Simulation summary

DFT (r2SCAN) predicts that thortveitite-type Ca<sub>2</sub>As<sub>2</sub>O<sub>7</sub> has a stiffness coefficient c<sub>44</sub> of 54.8 GPa, a stiffness coefficient c<sub>55</sub> of 54.3 GPa, a stiffness coefficient c<sub>66</sub> of 37.0 GPa, a stiffness coefficient c<sub>15</sub> of -14.0 GPa, a stiffness coefficient c<sub>25</sub> of 25.1 GPa and a stiffness coefficient c<sub>35</sub> of 9.2 GPa.
DFT-PBEsol predicts that Ta<sub>3</sub>Zr<sub>3</sub>VBi<sub>2</sub> [P-62m] has a mean atomic volume of 20 A^3/atom.
DFT (r2SCAN) predicts that La<sub>2</sub>ScGaO<sub>6</sub> [P2<sub>1</sub>/c] has a V<sub>zz</sub>(La) of -12.0 ×10²¹ V/m², a quadrupole asymmetry parameter for lanthanum of 0.26, a La NQCC (absolute value) of 59.6 MHz, a highest-frequency La NQR line of 12.7 MHz, a V<sub>zz</sub>(Sc) of -0.52 ×10²¹ V/m² and a quadrupole asymmetry parameter for scandium of 0.63.
r2SCAN + spin-orbit coupling gives p-type conduction in TmSb [Fm-3m] (remark: The undoped crystal's own electrons and holes change the coefficient by 10 μV/K or more up to 10²¹ per cm³ at 300 K, up to 10²¹ at 600 K and up to 10²¹ at 900 K, and the second set's often at heavier doping and lower temperature too. Those values, of which some even have their sign reversed, hang on the overlap, and on giving electrons and holes the same relaxation time. r2SCAN can close a real gap. In the DFT code and without spin-orbit coupling, HSE06 gives these bands no gap) a Seebeck coefficient α for a doping density of 1e+18/cm³ at 900 K of -18 μV K⁻¹, a Seebeck coefficient α for a doping density of 1e+19/cm³ at 900 K of -18 μV K⁻¹, a Seebeck coefficient α for a doping density of 1e+20/cm³ at 900 K of -17 μV K⁻¹ and a Seebeck coefficient α for a doping density of 1e+21/cm³ at 900 K of 7 μV K⁻¹.
hybrid DFT (HSE06) predicts that a Li-for-Hg substitution in aktashite (Cu<sub>6</sub>Hg<sub>3</sub>As<sub>4</sub>S<sub>12</sub>) has an E(0/-) - E<sub>VBM</sub> of 0.04 eV and an E<sub>CBM</sub> - E(0/-) of 1.21 eV.
r2SCAN+rVV10 predicts that CsPaTe<sub>2</sub>Cl [P2<sub>1</sub>/m] has a net magnetization of 0.0 μB/atom.
DFT (r2SCAN) gives InAlN<sub>2</sub> [I-42d] (T/K = 300) a heat-carrier mean free path (median) of 400 nm, a median speed of heat-carrying phonons of 4.0 km s⁻¹ and a τ<sub>median</sub> of heat-conducting phonons of 100 ps.
PBEsol+DMFT at 600 K with a fixed double counting gives Fe<sub>2</sub>PdAl<sub>3</sub> [Pmmm] (double counting: fixed, bands: pbesol, kelvin: 600) a magnetic-ion contribution to the states at the poorer edge of the DMFT gap (0 if there is no gap or a wide band sets it) of 0.00 %.